Calculated properties

formula; symmetry; method; ρ [g cm⁻³]; E_hull (compound itself excluded from the hull) [meV atom⁻¹]; energy of cohesion [eV per atom]; DOS at EF [per eV per atom]
KTa10Nb4S4; P4/mmm; r2SCAN; 10.53; 14; 6.75; 0.69